PBEsol+DMFT run on AgTi₂H₂ (I4/mmm) finished: electronic heat capacity coefficient γ = 10.270 mJ/(mol K²)
PBEsol+DMFT run on Mo₂WO₆ (P4₂/mnm), (100)-oriented surface, 7.4 Å film finished: electronic heat capacity coefficient γ = 15.975 mJ/(mol K²)
PBEsol+DMFT run on In₂V₂N (R3̄m) finished: electronic heat capacity coefficient γ = 11.725 mJ/(mol K²)
PBEsol+DMFT run on Zr2NbTe2 (I4/mmm) finished: electronic heat capacity coefficient γ = 6.250 mJ/(mol K²)
PBEsol+DMFT run on YNb2Al4 (I4/mmm) finished: electronic heat capacity coefficient γ = 8.512 mJ/(mol K²)
PBEsol+DMFT run on CoFeC (P2/m), 1 + 1 superlattice finished: electronic heat capacity coefficient γ = 18.357 mJ/(mol K²)
PBEsol+DMFT run on MoHf₃C₂N₂ (C2) finished: electronic heat capacity coefficient γ = 6.648 mJ/(mol K²)
PBEsol+DMFT run on Zn₄RuLa₂ (P4/nmm), (100)-oriented surface, 3.5 Å film finished: electronic heat capacity coefficient γ = 6.895 mJ/(mol K²)
PBEsol+DMFT run on Cu₇LuO₁₂ (Im3̄) finished: electronic heat capacity coefficient γ = 26.74 mJ/(mol K²)
PBEsol+DMFT run on AlCoIrTi (F4̄3m) finished: electronic heat capacity coefficient γ = 21.444 mJ/(mol K²)
PBEsol+DMFT run on CuAg₂Co (R3m), (112̄0)-oriented surface, 5.4 Å film finished: electronic heat capacity coefficient γ = 91.84 mJ/(mol K²)
PBEsol+DMFT run on W₅CrB₈ (C2) finished: electronic heat capacity coefficient γ = 18.68 mJ/(mol K²)
PBEsol+DMFT run on Fe₂Ru₂V₃, (0001)-oriented slab, about 12 Å thick (on the ordered crystal's own axes), with Ni for the outermost Fe finished: electronic heat capacity coefficient γ = 14.896 mJ/(mol K²)
PBEsol+DMFT run on Ni₄LaSb₂ (R3̄m) finished: electronic heat capacity coefficient γ = 17.507 mJ/(mol K²)
PBEsol+DMFT run on Rh2PtNiAl4 (R-3m), +3% shear strain between [1-100] and [0001] finished: electronic heat capacity coefficient γ = 10.640 mJ/(mol K²)
PBEsol+DMFT run on Zn₆Cu₄PdCo (I4/mmm) finished: electronic heat capacity coefficient γ = 10.99 mJ/(mol K²)